With r²SCAN+U shifted to the HSE06 gap, we obtain for V₂O₃F (No. 74) a long-wavelength refractive index of 2.52, an electronic contribution to the dielectric constant of 6.33, a n at 589 nm of 3.21, a birefringence Δn at long wavelengths of 0.324, a double refraction for 589 nm light of 0.399 and a threshold energy for direct absorption of 1 per micrometer of 1.92 eV.